Within DFT-r2SCAN, Ba2Mg4Si3GeO14 (Pm) is found to have a conventional cell volume of 343.1 Å³ and a number of formula units Z of 1. Within HSE12s, trigonal SrCd2Bi2 (No. 164) is found to have a conventional cell volume (5 atoms) of 164.2 Å³. Within SevenNet-0 (machine-learned potential), cubic VMnFeGa (No. 215) is found to have a conventional cell volume (Z = 4) of 190.2 Å³ and a volume per atom of 11.89 Å³. Within DFT-r2SCAN, monoclinic Cu(NO3)2 (No. 14) is found to have a conventional cell volume of 262.6 Å³ and a number of atoms in the cell of 18. tetragonal HfTiNbAu (No. 99) was studied in PET-OMat-S (machine-learned potential), where its conventional cell volume (4 atoms) equals 74.15 Å³ and its volume per atom equals 18.54 Å³. Within BLYP, Ba2LaTaO6 (R-3) is found to have a conventional cell volume (hexagonal axes, Z = 3) of 513.3 Å³. Within SevenNet-0 (machine-learned potential), CoCu2Al3 (P4/mmm) (remark: doubtful: it relaxed to a cell whose proportions differ from the given one's by over 8%) is found to have a conventional cell volume of 77.09 Å³ and a number of atoms in the cell of 6. Within CHGNet 0.3.0 (machine-learned potential), spinel Co3O4 is found to have a conventional cell volume of 542.2 Å³ and a number of atoms in the cell of 56. orthorhombic SiO2 (No. 72) was studied in DFT-r2SCAN, where its conventional cell volume equals 465.8 Å³, its number of atoms in the cell equals 36 and its volume per atom equals 12.94 Å³. Within HSE12, HfAgZn2 (Fm-3m) is found to have a conventional cell volume of 267.5 Å³ and a number of atoms in the cell of 16. hexagonal HfP (No. 194) was studied in DFT (LDA), where its conventional cell volume equals 70.36 Å³ and its number of atoms in the cell equals 4. Within DFT-PBE, TeSMo2O12 (I4mm) is found to have a conventional cell volume of 497.4 Å³ and a number of formula units Z of 2.